DFT results

β-GeS2 in P21/c, N on S's site, site 4e at 0.07 0.17 0.6, in the growth that favours it most by r2SCAN+rVV10 with HSE06 band edges → E_f(q = +3, E_F = E_VBM) 1.81 eV, E_f(q = +2, E_F = E_VBM) 2.77 eV, E_f(q = 0, E_F = E_VBM) 2.91 eV, E_f(q = -1, E_F = E_VBM) 4.27 eV
CaH2PbO2Br2 in Cm, no. 8, F dopant on an O site (3-fold site), substitution level 1/8 by DFT (LDA) → computed maximum gap around the Fermi energy 2.943 eV, computed E_gap (HOMO-LUMO) 0.000 eV